{"compound": "Ba2Mg2SnSi", "space_group": "P4mm, tetragonal", "method": "DFT-r2SCAN", "N_5d(EF) of Ba in states/(eV·Ba atom)": 0.086, "N_5s(EF) of Sn in states/(eV·Sn atom)": 0.001, "N_5p(EF) of Sn in states/(eV·Sn atom)": 0.18, "N_3p(EF) of Si in states/(eV·Si atom)": 0.13}
{"compound": "LiPd2", "space_group": "Fd-3m, cubic", "method": "WC", "DOS within ~0.4 eV of EF [states/eV per atom]": 0.470}
{"compound": "La2CN2O2", "space_group": "P-3m1, trigonal", "method": "DFT-r2SCAN", "lowest optical-branch frequency at the BZ center (negative for an imaginary mode) [1/cm]": 89.15, "κl,avg (300 K) [W/(m·K)]": 7.757, "phonon thermal conductivity κph in the plane normal to c at 300 K [W/(m·K)]": 9.263, "average lattice thermal conductivity of the isotopically pure crystal at 300 K [W/(m·K)]": 7.758}
{"compound": "MgBi2HfO6", "space_group": "R3, rhombohedral", "system": "+3% shear strain between [11-20] and [0001]", "method": "BLYP", "calculated band gap [eV]": 3.28}
{"compound": "a-Si34.4Sr3.8O40.2N21.6", "method": "a learned potential", "mass density [g/cm3]": 2.822, "total atom concentration [atoms/nm³]": 75.666, "mean cation coordination number": 4.301}
{"compound": "InAlO3", "space_group": "P6_3/mmc, hexagonal", "system": "Cl on the O site (ClO), site 4f at 1/3 2/3 0.09", "method": "r2SCAN with HSE06 band edges", "(+/0) donor level above the valence band [eV]": 4.01, "(+/0) donor level below the conduction band [eV]": 0.04}
{"compound": "SiTeS", "space_group": "P-1", "method": "DFT-HSE06", "magnetic moment per atom [μB per atom]": 0.00}
{"compound": "AgInSiS4", "space_group": "I-4, tetragonal", "method": "DFT-r2SCAN", "average electron effective mass [m₀]": 0.30}